Computed values

When InGaAlSb3 [P3m1] is calculated with DFT-PBE, the unit cell volume (Z = 1) is 193.4 Å³.

We ran PET-OMAD-S (machine-learned potential) on AgAuS [Pnma] and found that its volume of the conventional unit cell is 238.9 Å³, its number of formula units Z is 4 and its volume per atom is 19.91 Å³.

When Sc4N2S3 [Pnnm, orthorhombic] is calculated with DFT-HSE06, the cell volume (18 atoms) is 306.0 Å³.

We ran DFT-r2SCAN on Tl2Te3O7 [P-1, triclinic] and found that its unit cell volume (Z = 2) is 443.3 Å³.

We ran r²SCAN+rVV10 on Fe3Co3Si2 (iron cobalt silicide) [R3m, rhombohedral] and found that its volume of the conventional unit cell (hexagonal axes) is 258.5 Å³ and its number of atoms in the cell is 24.

We ran DFT-r2SCAN on Y4Ge2N [I4/mmm, tetragonal] and found that its unit-cell volume (Z = 2) is 319.6 Å³ and its volume per atom is 22.83 Å³.

We ran rVV10 on C10H12P2O8S2 [P-1] and found that its volume of the unit cell is 384.9 Å³ and its number of formula units Z is 1.

We ran DFT (LDA) on L12 Pd3Ti and found that its unit cell volume is 56.32 Å³, its number of atoms in the cell is 4 and its volume per atom is 14.08 Å³.

When LiVSe2 (lithium vanadium selenide) [R3m, rhombohedral] is calculated with DFT-r2SCAN, the unit-cell volume (hexagonal axes) is 203.5 Å³ and the number of atoms in the cell is 12.

We ran PET-OMat-S (machine-learned potential) on AlInSbP [Pmm2, orthorhombic] and found that its conventional cell volume is 112.0 Å³ and its number of atoms in the cell is 4.

When Nb2CN [Imma, orthorhombic] is calculated with DFT-r2SCAN, the cell volume V is 353.4 Å³ and the number of formula units Z is 8.

When moganite (silicon dioxide) is calculated with DFT-r2SCAN, the cell volume V (36 atoms) is 455.4 Å³.

We ran DFT-HSE06 on BaYCuTe3 (barium yttrium copper telluride) [Cmcm, orthorhombic] and found that its cell volume V (24 atoms) is 755.5 Å³.

We ran DFT-PBEsol on elemental silicon [C2/m, monoclinic] and found that its volume of the unit cell (16 atoms) is 334.3 Å³.

We ran PET-OMAD-S (machine-learned potential) on ZrTi5N6 (zirconium titanium nitride) [C2/m, monoclinic] and found that its unit-cell volume (Z = 2) is 233.6 Å³ and its volume per atom is 9.734 Å³.

We ran DFT-r2SCAN on antiperovskite AlLa3N [Pm-3m, cubic] and found that its volume of the conventional unit cell (Z = 1) is 132.8 Å³.